DFT results

## palladinite (palladium oxide), at 15 gigapascals
PET-OMAD-S (machine-learned potential) results
shear modulus (Hill average): 29.03 GPa
Young's modulus (Hill average): 83.64 GPa
elastic constant C11: 276.4 GPa
elastic constant C12: 154.9 GPa
elastic constant C13: 255.2 GPa
elastic constant C33: 465.6 GPa

## Si4Ge3Sn in P3m1, neutral Ge-on-Si antisite (next to 1 Ge and 3 Sn), 32-atom cell, from the pure elements
GGA-PBEsol results
defect formation energy: -0.1 eV

## NdRuSi3 in #107
r²SCAN results
density: 6.21 g/cm³
energy above competing phases: 12 meV/atom
states at Fermi level: 0.34 per eV per atom

## iridium disulfide in #164, spin polarization neglected
r2SCAN+rVV10 results
energy of formation: -0.4 eV/atom
experiment: IrS2 (Pnma): formation enthalpy = -0.4598 eV/atom (298.15 K)